YZn2Ga (P6_3/mmc) / DFT-r2SCAN / maximum ρλ over the transport axes 38.3 ×10⁻¹⁶ Ω m²
Hf2Fe3Ga4 (Fmmm) / DFT-r2SCAN / maximum ρλ over the transport axes 28.0 ×10⁻¹⁶ Ω m² / transport spin polarization Pt 46 %
YPdZnGe2 (I-4m2) / DFT-r2SCAN / maximum ρλ over the transport axes 24.1 ×10⁻¹⁶ Ω m²
Au4Ga2Sn (Cmmm) / DFT-r2SCAN / maximum ρλ over the transport axes 12.2 ×10⁻¹⁶ Ω m²
Th2Ge (I4/mcm) / DFT-r2SCAN / maximum ρλ over the transport axes 21.2 ×10⁻¹⁶ Ω m²
TaNbMo (I4mm) / DFT-r2SCAN / maximum ρλ over the transport axes 11.0 ×10⁻¹⁶ Ω m²
Cu3Ag (R-3m) / DFT-r2SCAN / maximum ρλ over the transport axes 8.61 ×10⁻¹⁶ Ω m²
CaScPt2 (P4/mmm) / DFT-r2SCAN / maximum ρλ over the transport axes 11.0 ×10⁻¹⁶ Ω m²
MgAg12In6 (R-3) / DFT-r2SCAN / maximum ρλ over the transport axes 17.4 ×10⁻¹⁶ Ω m²
Fe2NiAl (P4/mmm) / DFT-r2SCAN / maximum ρλ over the transport axes 12.4 ×10⁻¹⁶ Ω m² / transport spin polarization Pt 6 %
Y2NiGa7 (P4mm) / DFT-r2SCAN / maximum ρλ over the transport axes 46.4 ×10⁻¹⁶ Ω m²
Ti3VNi2 (Pmma) / DFT-r2SCAN / maximum ρλ over the transport axes 27.1 ×10⁻¹⁶ Ω m²
LaCeVN4 (Cmcm) / DFT-r2SCAN / maximum ρλ over the transport axes 154 ×10⁻¹⁶ Ω m²
TlNi2Se2 (I4/mmm) / DFT-r2SCAN / maximum ρλ over the transport axes 45.0 ×10⁻¹⁶ Ω m²
Sc3Ag2Sn4 (C2/m) / DFT-r2SCAN / maximum ρλ over the transport axes 55.7 ×10⁻¹⁶ Ω m²
Mg2Au3Zn4 (C2/m) / DFT-r2SCAN / maximum ρλ over the transport axes 14.8 ×10⁻¹⁶ Ω m²
Zr2V4Ga3C3 (C2/c) / DFT-r2SCAN / maximum ρλ over the transport axes 46.5 ×10⁻¹⁶ Ω m²
Ru2Ir (Cmcm) / DFT-r2SCAN / maximum ρλ over the transport axes 7.22 ×10⁻¹⁶ Ω m²
Mn2Rh3Pt4 (C2/m) / DFT-r2SCAN / maximum ρλ over the transport axes 17.9 ×10⁻¹⁶ Ω m²
Ba2La3S6 (C2/m) / r²SCAN+rVV10 / maximum ρλ over the transport axes 52.3 ×10⁻¹⁶ Ω m²
W3Al4Ge2 (C2) / DFT-r2SCAN / maximum ρλ over the transport axes 43.5 ×10⁻¹⁶ Ω m²
YZrCu4 (P4/mmm) / DFT-r2SCAN / maximum ρλ over the transport axes 61.5 ×10⁻¹⁶ Ω m²
Mg2Ir5InB2 (P4/mbm) / DFT-r2SCAN / maximum ρλ over the transport axes 23.4 ×10⁻¹⁶ Ω m²
NbFeB2 (Pnma) / DFT-r2SCAN / maximum ρλ over the transport axes 33.8 ×10⁻¹⁶ Ω m²
Y2ScPd3 (P-3m1) / DFT-r2SCAN / maximum ρλ over the transport axes 11.7 ×10⁻¹⁶ Ω m²
Mg2RhGa6 (P-3m1) / DFT-r2SCAN / maximum ρλ over the transport axes 15.4 ×10⁻¹⁶ Ω m²
Rh5Ga2As (Pbam) / DFT-r2SCAN / maximum ρλ over the transport axes 22.1 ×10⁻¹⁶ Ω m²
Hf2NiSb (P2_1/m) / DFT-r2SCAN / maximum ρλ over the transport axes 32.3 ×10⁻¹⁶ Ω m² / transport spin polarization Pt 0.0 %
Ba3Ag4Al7 (C2/m) / DFT-r2SCAN / maximum ρλ over the transport axes 46.9 ×10⁻¹⁶ Ω m²
CaLa2MgCo (P4/mmm) / DFT-r2SCAN / maximum ρλ over the transport axes 25.0 ×10⁻¹⁶ Ω m²
Ti4CuO2 (Cmcm) / DFT-r2SCAN / maximum ρλ over the transport axes 18.6 ×10⁻¹⁶ Ω m²
Ti2VZn (P4/mmm) / DFT-r2SCAN / maximum ρλ over the transport axes 41.3 ×10⁻¹⁶ Ω m²